We ran r2SCAN meta-GGA on tetragonal ScPdSn4 [I4/mcm] and found that its E_above_hull is 102 meV atom⁻¹, its E_coh is 3.87 eV atom⁻¹, its DOS(E_F) is 0.39 per eV per atom, its unenhanced Sommerfeld coefficient γ is 5.58 mJ/(mol K²), its calculated density is 7.43 g cm⁻³ and its formation energy with SOC is -0.335 eV atom⁻¹.
When monoclinic Y4Ta2Sn3C3 [C2/c] is calculated with r2SCAN meta-GGA, the E_above_hull is 106 meV atom⁻¹, the E_coh is 6.07 eV atom⁻¹, the DOS(E_F) is 0.34 per eV per atom, the unenhanced Sommerfeld coefficient γ is 9.6 mJ/(mol K²), the calculated density is 7.89 g cm⁻³ and the formation energy with SOC is -0.654 eV atom⁻¹.
We ran r2SCAN meta-GGA on orthorhombic SrAg5Al2 [Immm] and found that its E_above_hull is 96 meV atom⁻¹, its E_coh is 3.04 eV atom⁻¹, its DOS(E_F) is 0.41 per eV per atom, its unenhanced Sommerfeld coefficient γ is 7.76 mJ/(mol K²) and its calculated density is 6.87 g cm⁻³.
When tetragonal ordered La4Sn0.5Ge2.5 [I-4] is calculated with r2SCAN meta-GGA, the E_above_hull is 10 meV atom⁻¹, the E_coh is 4.82 eV atom⁻¹, the DOS(E_F) is 0.03 per eV per atom, the unenhanced Sommerfeld coefficient γ is 0.42 mJ/(mol K²), the calculated density is 6.22 g cm⁻³ and the formation energy with SOC is -0.959 eV atom⁻¹.
We ran r2SCAN+rVV10 on BaAuSb2 [Cmcm] and found that its E_above_hull is 54 meV atom⁻¹, its E_coh is 3.65 eV atom⁻¹, its DOS(E_F) is 0.34 per eV per atom, its unenhanced Sommerfeld coefficient γ is 3.16 mJ/(mol K²), its calculated density is 8.06 g cm⁻³ and its formation energy with SOC is -0.747 eV atom⁻¹.
When cubic Ti2MnIr [Fm-3m] is calculated with r2SCAN meta-GGA, the E_above_hull is 0.0 meV atom⁻¹, the E_coh is 5.61 eV atom⁻¹, the DOS(E_F) is 0.20 per eV per atom, the unenhanced Sommerfeld coefficient γ is 1.88 mJ/(mol K²), the calculated density is 10.22 g cm⁻³ and the formation energy with SOC is -0.685 eV atom⁻¹.
We ran r2SCAN meta-GGA on monoclinic Ba2Ag7Zn2 [C2/m] and found that its E_above_hull is 83 meV atom⁻¹, its E_coh is 2.59 eV atom⁻¹, its DOS(E_F) is 0.46 per eV per atom, its unenhanced Sommerfeld coefficient γ is 12.0 mJ/(mol K²) and its calculated density is 7.30 g cm⁻³.
When trigonal Sc3Au4Zn2Ga2 [P-3m1] is calculated with r2SCAN meta-GGA, the E_above_hull is 59 meV atom⁻¹, the E_coh is 3.76 eV atom⁻¹, the DOS(E_F) is 0.43 per eV per atom, the unenhanced Sommerfeld coefficient γ is 11.2 mJ/(mol K²), the calculated density is 9.64 g cm⁻³ and the formation energy with SOC is -0.656 eV atom⁻¹.
When orthorhombic Ba3Ge5 [Cmcm] is calculated with r2SCAN meta-GGA, the E_above_hull is 13 meV atom⁻¹, the E_coh is 3.83 eV atom⁻¹, the DOS(E_F) is 0.44 per eV per atom, the unenhanced Sommerfeld coefficient γ is 8.32 mJ/(mol K²) and the calculated density is 5.51 g cm⁻³.
When trigonal As2Se3 [P-31c] is calculated with r2SCAN+rVV10, the E_above_hull is 120 meV atom⁻¹, the E_coh is 2.86 eV atom⁻¹, the DOS(E_F) is 0.02 per eV per atom, the unenhanced Sommerfeld coefficient γ is 0.30 mJ/(mol K²) and the calculated density is 5.29 g cm⁻³. Measurements on As2Se3 (amorphous) find a density of 4.62 g/cm³ (bulk glass). Measurements on As2Se3 (phase not stated) find a cohesive energy of 2.93 eV per atom (heats of formation).
We ran r2SCAN meta-GGA on trigonal Ni2RhZn6 [P-3m1] and found that its E_above_hull is 88 meV atom⁻¹, its E_coh is 2.83 eV atom⁻¹, its DOS(E_F) is 0.49 per eV per atom, its unenhanced Sommerfeld coefficient γ is 10.44 mJ/(mol K²) and its calculated density is 8.86 g cm⁻³.
We ran r2SCAN meta-GGA on tetragonal Nd2WC2 [P42/mnm] (remark: 4f levels left out) and found that its E_above_hull is 0.0 meV atom⁻¹, its DOS(E_F) is 0.46 per eV per atom, its unenhanced Sommerfeld coefficient γ is 5.45 mJ/(mol K²), its calculated density is 9.37 g cm⁻³ and its formation energy with SOC is -0.290 eV atom⁻¹.
When tetragonal MnNi12Cu3 [P4/mmm] is calculated with r2SCAN meta-GGA, the E_above_hull is 42 meV atom⁻¹, the E_coh is 4.43 eV atom⁻¹, the DOS(E_F) is 0.76 per eV per atom, the unenhanced Sommerfeld coefficient γ is 28.8 mJ/(mol K²) and the calculated density is 9.12 g cm⁻³.
We ran r2SCAN meta-GGA on tetragonal YOsRhSi2 [I-4m2] and found that its E_above_hull is 0.0 meV atom⁻¹, its E_coh is 6.42 eV atom⁻¹, its DOS(E_F) is 0.31 per eV per atom, its unenhanced Sommerfeld coefficient γ is 3.60 mJ/(mol K²), its calculated density is 8.83 g cm⁻³ and its formation energy with SOC is -1.008 eV atom⁻¹.
We ran r2SCAN meta-GGA on hexagonal Zr5Ge3Si [P63/mcm] and found that its E_above_hull is 41 meV atom⁻¹, its E_coh is 5.86 eV atom⁻¹, its DOS(E_F) is 0.44 per eV per atom, its unenhanced Sommerfeld coefficient γ is 9.36 mJ/(mol K²) and its calculated density is 6.86 g cm⁻³.
We ran r2SCAN meta-GGA on tetragonal ordered YGa4.5Al0.5 [P4/mmm] and found that its E_above_hull is 103 meV atom⁻¹, its E_coh is 3.41 eV atom⁻¹, its DOS(E_F) is 0.38 per eV per atom, its unenhanced Sommerfeld coefficient γ is 5.34 mJ/(mol K²) and its calculated density is 6.20 g cm⁻³.